r²SCAN0 predicts that BeCdGe2As4 (I-42m) has a conventional cell volume of 349.4 Å³ and a number of formula units Z of 2.

r2SCAN gives the rubidium silver oxide RbAgO2 (Cmcm) a unit cell volume (Z = 4) of 338.9 Å³.

rVV10 gives the lanthanum platinum iodide LaPtI (P-3m1) a cell volume V of 199.4 Å³, a number of formula units Z of 2 and a volume per atom of 33.24 Å³.

r2SCAN predicts that gadolinium oxytelluride (I4/mmm) has a volume of the conventional unit cell of 198.2 Å³ and a number of formula units Z of 2.

r2SCAN predicts that the scandium lead tantalum oxide ScPb2TaO6 (Amm2) has a unit cell volume (Z = 2) of 276.4 Å³ and a volume per atom of 13.82 Å³.

r2SCAN gives LaPt2Si2 (P4/nmm) a conventional cell volume (Z = 2) of 183.0 Å³.

SevenNet-0 (machine-learned potential) gives the Fe-Ni-Al compound FeNiAl2 (P4/mmm) a unit cell volume of 47.42 Å³, a number of atoms in the cell of 4 and a volume per atom of 11.86 Å³.

PBEsol predicts that Ba4N2FBr (C2/m) has a volume of the unit cell of 401.4 Å³ and a number of atoms in the cell of 16.

AM05 predicts that the Ag-Cu compound AgCu (R-3m) has a conventional cell volume (hexagonal axes) of 85.02 Å³ and a number of atoms in the cell of 6.

PET-OMAD-S (machine-learned potential) predicts that Ge5SiN8 (Pm) has a volume of the conventional unit cell (14 atoms) of 168.5 Å³.

r2SCAN gives the Zr-Ag-In compound Zr2AgIn (Pmmm) a unit-cell volume (4 atoms) of 83.40 Å³ and a volume per atom of 20.85 Å³.

PET-OMat-S (machine-learned potential) predicts that BaTeSe2 (C2/c) has a volume of the unit cell of 550.4 Å³, a number of atoms in the cell of 16 and a volume per atom of 34.40 Å³.

r2SCAN predicts that the lanthanum platinum germanide La3Pt4Ge4 (Immm) has a cell volume of 475.2 Å³ and a number of atoms in the cell of 22.

LDA predicts that the cadmium magnesium sulfide Cd3Mg2S5 (R3m) has a volume of the conventional unit cell (hexagonal axes) of 709.0 Å³, a number of formula units Z of 3 and a volume per atom of 23.63 Å³.

r2SCAN gives the Ta-W-Sn-Bi compound Ta9W12SnBi (P4/nmm) a unit cell volume (Z = 2) of 817.0 Å³.

PBEsol+U gives Cd6S5Te (P3m1) a volume of the conventional unit cell of 315.2 Å³ and a number of formula units Z of 1.

r2SCAN predicts that CrNaON (Pna2_1) has a cell volume V (Z = 4) of 211.5 Å³.

PBE gives the indium aluminum antimonide InAlSb2 (R3m) a cell volume V (hexagonal axes) of 398.6 Å³, a number of formula units Z of 3 and a volume per atom of 33.22 Å³.

r2SCAN gives Ba16InAl31O64 (P1) a unit-cell volume of 1677 Å³ and a number of formula units Z of 1.

r2SCAN predicts that the Rh-Pt-Ga compound Rh2Pt3Ga (C2/m) has a volume of the conventional unit cell (Z = 4) of 350.4 Å³ and a volume per atom of 14.60 Å³.

MACE-MPA-0 (machine-learned potential) predicts that La2CrNiO6 (Fm-3m) has a conventional cell volume of 475.2 Å³, a number of atoms in the cell of 40 and a volume per atom of 11.88 Å³.

r2SCAN predicts that FeNb2O6 (Pbcn) has a unit cell volume of 410.0 Å³, a number of atoms in the cell of 36 and a volume per atom of 11.39 Å³.

r²SCAN+D4 gives the mercury aluminum chloride Hg3AlCl4 (P-1) a unit cell volume of 435.7 Å³ and a number of formula units Z of 2.

PBEsol gives WMoGe2Si2 (C2/m) a volume of the conventional unit cell of 169.4 Å³ and a number of atoms in the cell of 12.

r²SCAN+rVV10 predicts that the rubidium lithium silver telluride RbLiAg2Te2 (C2/m) has a unit cell volume of 672.0 Å³ and a number of formula units Z of 4.

r²SCAN+rVV10 predicts that the rubidium bismuth selenide RbBiSe2 (R-3m) has a unit cell volume (hexagonal axes, Z = 3) of 379.3 Å³.

r²SCAN+rVV10 gives LuTe3 (Cmcm) a volume of the unit cell (16 atoms) of 465.4 Å³ and a volume per atom of 29.09 Å³.

MACE-MPA-0+D3(BJ) (machine-learned potential) predicts that the scandium aluminum oxide Sc3AlO6 (Cm) has a unit cell volume (20 atoms) of 225.1 Å³.

MACE-MPA-0+D3(BJ) (machine-learned potential) predicts that the potassium sodium strontium bromide KNaSr2Br6 (R3) has a volume of the conventional unit cell (hexagonal axes) of 1072 Å³ and a number of atoms in the cell of 30.

PET-OMat-S (machine-learned potential) gives Pt3Cd4 (C2/m) a cell volume of 293.8 Å³ and a number of formula units Z of 2.

HSE12s predicts that Cu3SbTe4 (I-42m) has a volume of the conventional unit cell (16 atoms) of 454.1 Å³.

rev-vdW-DF2 predicts that MoTaSTe3 (P3m1) has a cell volume V of 145.5 Å³ and a number of formula units Z of 1.